* AlSe (space group R-3m): HSE06+D3(BJ) computed E_g^dir 2.974 eV, total-energy difference E − E_R3m 6.53 meV per atom
* Bi2SSe2 (space group Pnma), (010) surface, 8.1 Å film: HSE06 computed E_g^dir 2.338 eV
* CaB2SiO6 (space group R-3), biaxial ε_∥ = -1%, (11-20) plane: HSE06 computed E_g^dir 7.947 eV
* chalcopyrite CuInSe2 (space group I-42d), +0.8% biaxial strain in the (110) plane: HSE06 computed E_g^dir 0.799 eV, strain energy per atom 1.005 meV per atom, average in-plane stress (σ_xx + σ_yy)/2 (tensile > 0) 0.799 GPa [experiment: unstrained CuInSe2 (chalcopyrite, I-42d): band gap 0.98 eV]